Simulation summary

HfRuGe2 (Pbam) | r²SCAN | unit-cell volume 773.3 Å³ | number of formula units Z 12 | volume per atom 16.11 Å³
CaMgSiO4 (P-1) | r²SCAN | unit-cell volume 701.7 Å³ | number of formula units Z 8 | volume per atom 12.53 Å³
InGa₄P₅ (#44) | r²SCAN | unit-cell volume 425.3 Å³ | number of formula units Z 2
Li₂Cu₄FeO₄ (#137) | PBE+U | unit-cell volume (22 atoms) 239.1 Å³
LaScO₃ (lanthanum scandate) (#156) | GGA-PBEsol | unit-cell volume 67.80 Å³ | number of atoms in the cell 5
Pt3Cd (P-6m2) | r²SCAN | unit-cell volume 64.23 Å³ | number of atoms in the cell 4
Zr₂MoAg (#123) | mBEEF | unit-cell volume (4 atoms) 76.90 Å³
NbO (niobium monoxide) (#166) | r²SCAN+SOC | unit-cell volume (hexagonal axes) 65.18 Å³ | number of atoms in the cell 6 | volume per atom 10.86 Å³
Cu2HfGa (Fm-3m) | r²SCAN | unit-cell volume (16 atoms) 231.5 Å³ | volume per atom 14.47 Å³
Rh₄CoAl₅ (#123) | GGA-PBEsol | unit-cell volume 127.7 Å³ | number of atoms in the cell 10 | volume per atom 12.77 Å³
TiMoGeSi₃ (#5) | PET-OMat-S (machine-learned potential) | unit-cell volume 171.4 Å³ | number of formula units Z 2
OsIn₃ (#136) | AM05 | unit-cell volume (16 atoms) 356.6 Å³ | volume per atom 22.29 Å³
La₂Cu₂O₅ (#12) | GGA-PBEsol | unit-cell volume (Z = 2) 247.6 Å³
Cs2FCl (P4/mbm) | GGA-PBEsol | unit-cell volume 245.9 Å³ | number of atoms in the cell 8
WV₂MoSe₈ (#8) | r²SCAN+D3(BJ) | unit-cell volume (24 atoms) 480.6 Å³
BaPbTe2 (R-3m) | r²SCAN+rVV10 | unit-cell volume (hexagonal axes, 12 atoms) 463.8 Å³
SiSn (#156) | GGA-PBE | unit-cell volume (6 atoms) 167.0 Å³
Pb₃Sn₂Se₂Te₃ (#160) | PET-OMat-S (machine-learned potential) | unit-cell volume (hexagonal axes) 968.7 Å³ | number of atoms in the cell 30
NbV₂C (#63) | r²SCAN | unit-cell volume (Z = 4) 189.5 Å³
H5PCl2 (Imm2) | HSE06+D3(BJ) | unit-cell volume 286.6 Å³ | number of formula units Z 2
LuSbO4 (C2/c) | r²SCAN | unit-cell volume 287.3 Å³ | number of formula units Z 4
rutile HfO2 (P42/mnm) | GGA-PBE | unit-cell volume 77.12 Å³ | number of formula units Z 2
NbS₂ (niobium disulfide) (#166) | r²SCAN+D3(BJ) | unit-cell volume (hexagonal axes) 177.5 Å³ | number of atoms in the cell 9
CsKTeSe2 (Cmc21) | r²SCAN | unit-cell volume (Z = 4) 732.8 Å³
SrZr₂O₅ (#62) | r²SCANh | unit-cell volume 473.3 Å³ | number of atoms in the cell 32
SnGeSi₆ (#6) | GFN1-xTB (tight binding) | unit-cell volume 186.1 Å³ | number of formula units Z 1
Pt₃Cd₂Cu (#164) | LDA | unit-cell volume (6 atoms) 90.78 Å³
Hf₄FeNi (#123) | HSE12 | unit-cell volume (Z = 1) 106.9 Å³
FePt₃Co₈ (#10) | EAM (force field) | unit-cell volume 142.3 Å³ | number of atoms in the cell 12 | volume per atom 11.86 Å³
SrSb₂ (#35) | r²SCAN+rVV10 | unit-cell volume 380.0 Å³ | number of atoms in the cell 12
Hf₂GeSiO₈ (#82) | SevenNet-l3i5 (machine-learned potential) | unit-cell volume 245.3 Å³ | number of formula units Z 2
NiAl3 (P63/mmc) | PET-MAD-S 1.6 (machine-learned potential) | unit-cell volume (8 atoms) 113.5 Å³